{"compound": "Zr₅Te₈", "space_group": "No. 12", "method": "r²SCAN+rVV10", "nearest neighbours (Zr–Te) [Å]": 2.86}
{"compound": "RhInGa₃", "space_group": "No. 1", "method": "DFT (r2SCAN)", "nearest neighbours (Rh–Ga) [Å]": 2.39, "nearest neighbours (Ga–Ga) [Å]": 2.57, "nearest neighbours (Rh–In) [Å]": 2.75}
{"compound": "Sr₂Ni₉Ga", "space_group": "No. 65", "method": "DFT (r2SCAN)", "nearest neighbours (Ni–Ni) [Å]": 2.42, "nearest neighbours (Ni–Ga) [Å]": 2.47, "nearest neighbours (Sr–Ni) [Å]": 2.89}
{"compound": "C₁₀H₁₂Nd₂O₁₄", "space_group": "No. 2", "method": "r²SCAN+rVV10", "nearest neighbours (H–O) [Å]": 0.98, "nearest neighbours (H–C) [Å]": 1.09, "nearest neighbours (C–O) [Å]": 1.25, "nearest neighbours (Nd–O) [Å]": 2.40}
{"compound": "HoCu₄Au", "space_group": "No. 216", "method": "DFT (r2SCAN)", "nearest neighbours (Cu–Cu) [Å]": 2.47, "nearest neighbours (Cu–Au) [Å]": 2.91, "nearest neighbours (Ho–Cu) [Å]": 2.92}
{"compound": "Ag₂HgSnS₄", "space_group": "No. 121", "method": "r²SCAN+rVV10", "nearest neighbours (Sn–S) [Å]": 2.42, "nearest neighbours (Ag–S) [Å]": 2.53, "nearest neighbours (Hg–S) [Å]": 2.57}
{"compound": "NbNi14Sb", "space_group": "P4/mmm", "method": "DFT (r2SCAN)", "nearest neighbours (Ni–Ni) [Å]": 2.45, "nearest neighbours (Nb–Ni) [Å]": 2.54, "nearest neighbours (Ni–Sb) [Å]": 2.54}
{"compound": "AgScTe₂", "space_group": "No. 115", "method": "r²SCAN+rVV10", "nearest neighbours (Ag–Te) [Å]": 2.82, "nearest neighbours (Sc–Te) [Å]": 2.82}
{"compound": "Y2Ir2Ag", "space_group": "Immm", "method": "DFT (r2SCAN)", "nearest neighbours (Ir–Ir) [Å]": 2.49, "nearest neighbours (Ir–Ag) [Å]": 2.77, "nearest neighbours (Y–Ir) [Å]": 2.87}
{"compound": "TaNbAuC", "space_group": "No. 160", "method": "DFT (r2SCAN)", "nearest neighbours (Ta–C) [Å]": 2.16, "nearest neighbours (Nb–C) [Å]": 2.19, "nearest neighbours (Ta–Au) [Å]": 2.87}
{"compound": "Zr₂Fe₁₂As₇", "space_group": "No. 6", "method": "DFT (r2SCAN)", "nearest neighbours (Fe–As) [Å]": 2.32, "nearest neighbours (Zr–As) [Å]": 2.74}
{"compound": "Na₃MgCo₂O₆", "space_group": "No. 5", "method": "r²SCAN+U", "nearest neighbours (Co–O) [Å]": 1.92, "nearest neighbours (Mg–O) [Å]": 2.05, "nearest neighbours (Na–O) [Å]": 2.26}
{"compound": "BaFeBr₄", "space_group": "No. 98", "method": "r²SCAN+U+rVV10", "nearest neighbours (Fe–Br) [Å]": 2.45, "nearest neighbours (Ba–Br) [Å]": 3.25}
{"compound": "K3CrO3F3", "space_group": "R3", "method": "DFT (r2SCAN)", "nearest neighbours (Cr–O) [Å]": 1.63, "nearest neighbours (Cr–F) [Å]": 2.05, "nearest neighbours (K–F) [Å]": 2.48}
{"compound": "FePt5Cu2", "space_group": "I4/mmm", "method": "DFT (r2SCAN)", "nearest neighbours (Pt–Cu) [Å]": 2.64, "nearest neighbours (Fe–Pt) [Å]": 2.72, "nearest neighbours (Pt–Pt) [Å]": 2.72}
{"compound": "EuFeOSe", "space_group": "P4/nmm", "method": "DFT (r2SCAN)", "nearest neighbours (Eu–O) [Å]": 2.28, "nearest neighbours (Fe–Se) [Å]": 2.53}
{"compound": "C20H24CuN18O8", "space_group": "P-1", "method": "r²SCAN+rVV10", "nearest neighbours (O–H) [Å]": 0.97, "nearest neighbours (C–H) [Å]": 1.08, "nearest neighbours (O–N) [Å]": 1.25, "nearest neighbours (N–N) [Å]": 1.28, "nearest neighbours (C–N) [Å]": 1.32, "nearest neighbours (C–C) [Å]": 1.39}
{"compound": "Ba₃CuSb₂O₉", "space_group": "No. 12", "method": "DFT (r2SCAN)", "nearest neighbours (Sb–O) [Å]": 1.94, "nearest neighbours (Cu–O) [Å]": 1.97, "nearest neighbours (Ba–O) [Å]": 2.82}
{"compound": "HgZnSn₂Sb₄", "space_group": "No. 82", "method": "r²SCAN+rVV10", "nearest neighbours (Zn–Sb) [Å]": 2.64, "nearest neighbours (Hg–Sb) [Å]": 2.79, "nearest neighbours (Sn–Sb) [Å]": 2.82}
{"compound": "Ba₂AlMoO₆", "space_group": "No. 12", "method": "r²SCAN+U", "nearest neighbours (Al–O) [Å]": 1.83, "nearest neighbours (Mo–O) [Å]": 1.89, "nearest neighbours (Ba–O) [Å]": 2.71}
{"compound": "Y₂NiIr₃Si₄", "space_group": "No. 115", "method": "DFT (r2SCAN)", "nearest neighbours (Ir–Si) [Å]": 2.37, "nearest neighbours (Ni–Si) [Å]": 2.40, "nearest neighbours (Y–Ir) [Å]": 3.10}
{"compound": "PaCo6Si4", "space_group": "P-6m2", "method": "DFT (r2SCAN)", "nearest neighbours (Co–Si) [Å]": 2.26, "nearest neighbours (Pa–Si) [Å]": 2.92}
{"compound": "CaCoP", "space_group": "No. 12", "method": "DFT (r2SCAN)", "nearest neighbours (Co–P) [Å]": 2.12, "nearest neighbours (Ca–Co) [Å]": 2.92}
{"compound": "RbGa₂Br₈", "space_group": "No. 12", "method": "r²SCAN+rVV10", "nearest neighbours (Ga–Br) [Å]": 2.31, "nearest neighbours (Rb–Br) [Å]": 3.51}